Compound; Space group; Case; Functional; Remark; Formation energy with the Fermi level at midgap [eV]
Ba2CaC6O6N6; R-3; Li on Ca's site, in equilibrium with the phases into which the crystal would decompose; r2SCAN with HSE06 band edges; further charges may be stable; 1.11
dehydroxylated pyrophyllite (Al2Si4O11); P-1; interstitial O, in the growth that favours it most; r2SCAN+rVV10 with HSE06 band edges; further charges may be stable; 1.02
rubidium antimonide (RbSb2); C2/m; interstitial hydrogen (H_i), at the defect's most favorable μ limit; r2SCAN+rVV10 with HSE06 band edges; -; 1.54
MoTeO6; R-3; antimony-for-tellurium substitution (Sb_Te), host decomposition products as atomic reservoirs; r2SCAN with HSE06 band edges; -; 1.06
ScVO8Se2; P2_1/c; interstitial hydrogen (H_i), at the defect's most favorable μ limit; r2SCAN with HSE06 band edges; -; 0.46
pyrochlore Y2Ge2O7; Fd-3m; Ge on Y's site, in the growth that favours it most; r2SCAN with HSE06 band edges; -; 0.76
CdSiSb2; I-42d; antimony-on-silicon antisite defect (Sb_Si), at the defect's most favorable μ limit; r2SCAN+rVV10 with HSE06 band edges; further charges may be stable; 0.61
monoclinic zinc metasilicate pyroxene; -; aluminum-for-silicon substitution (Al_Si), at the defect's most favorable μ limit; r2SCAN with HSE06 band edges; further charges may be stable; 0.88
CdSiAsP; Cc; O on As's site, in the growth that favours it most; r2SCAN with HSE06 band edges; -; 2.35
barium vanadium oxide (BaV8O21); P-1; barium vacancy (Vac_Ba), at the defect's most favorable μ limit; r2SCAN with HSE06 band edges; further charges may be stable; 3.75
beryllium telluride; F-43m; interstitial lithium (Li_i), at the defect's most favorable μ limit; r2SCAN with HSE06 band edges; -; 1.31
In2TeSe4; I4/m; interstitial selenium (Se_i), at the defect's most favorable μ limit; r2SCAN+rVV10 with HSE06 band edges; -; 1.18
gallium selenide (GaSe2); P1; chlorine-for-selenium substitution (Cl_Se), 1a site, fractional coordinates 0.5, 0.89, 0.24, growth limit where the defect forms most readily; r2SCAN+rVV10 with HSE06 band edges; -; 1.14
B-tantalum(V) oxide; -; interstitial sodium (Na_i), at the defect's most favorable μ limit; r2SCAN with HSE06 band edges; further charges may be stable; -0.21
Sr2ZnSbP; P21/m; interstitial H, in the growth that favours it most; r2SCAN+rVV10 with HSE06 band edges; -; 0.67
wurtzite GaN; P63mc; Co on Ga's site, in the growth that favours it most; r2SCAN with HSE06 band edges; -; 2.51